{"compound": "Sc₅Hf₃N₈", "space_group": "R3̄m", "method": "DFT-r2SCAN", "hyperbolic bandwidth [eV]": 0.00, "avg. Im ε_inter for λ from 800 to 2500 nm": 0.85}
{"compound": "CuScHfSe4", "space_group": "Imma", "system": "Sc vacancy, in the growth that favours it most", "method": "r2SCAN with HSE06 band edges", "remark": "further charges may be stable", "defect formation energy at the valence band maximum (q = -3) [eV]": 2.83}
{"compound": "Cd₂HgSeTe₂", "space_group": "Imm2", "method": "r2SCAN+D4+SOC", "formation energy from the elements [eV atom⁻¹]": -0.46}
{"compound": "AgAl₄", "space_group": "R3̄m", "system": "[112̄0] axis strained uniaxially by -2%", "method": "DFT-r2SCAN", "lowest zone-center optical phonon frequency (negative if imaginary) [cm^-1]": 71.97}
{"compound": "WMn2B4", "space_group": "Immm", "method": "DFT-r2SCAN", "site magnetic moment (max.) [Bohr magnetons]": 2.16, "volume magnetization μ0M [T]": 0.82, "spin polarization ratio at the Fermi energy (absolute value) [%]": 29, "magnetic energy difference ΔE = E_other − EFM (lowest-energy other order) [meV per magnetic atom]": 19}
{"compound": "SrAgZn₂", "space_group": "Pmn2₁", "method": "DFT-r2SCAN", "ωp [eV]": 4.89, "vF,rms [×10⁵ m/s]": 7.03, "ρ·λ [×10⁻¹⁶ Ω m²]": 15.9, "minimum unscreened plasma frequency [eV]": 2.49, "maximum plasma energy ħω_p [eV]": 5.92, "ρ × λ (best axis) [×10⁻¹⁶ Ω m²]": 11.4}
{"compound": "a-O₄₅.₄₅Hf₁₈.₁₈Si₁₈.₁₈N₁₈.₁₈", "system": "La at the Hf position (LaHf)", "method": "DFT-HSE06", "remark": "this method missed its lab check in oxides; a learned potential made the glass", "1σ site-to-site variation in the vertical trap level above EV, charge state change 0 to -1 [eV]": 0.15}
{"compound": "MnSeO4", "space_group": "Cmcm", "method": "DFT-HSE06", "theoretical electronic band gap [eV]": 2.77}
{"compound": "body-centered cubic Li (100) on cubic AlP (100)", "method": "r2SCAN+rVV10", "remark": "this method failed a lab check: work of separation", "work of separation per unit area [J m⁻²]": 2.03}
{"compound": "hexagonal perovskite Ba₅Ta₄O₁₅", "system": "neutral Ba monovacancy (VBa), 2d (1/3, 2/3, z) with z = 0.21, Ba-rich chemical potentials", "method": "DFT-r2SCAN", "total magnetic moment change ΔM [Bohr magnetons]": 0.0}
{"compound": "PtIn2Te5", "space_group": "P-3m1", "method": "r2SCAN+rVV10", "atomic volume [Å³ per atom]": 28.3}
{"compound": "SrSn₂N₂", "space_group": "R3̄m", "method": "rev-vdW-DF2", "effective mass of electrons [m0]": 0.15}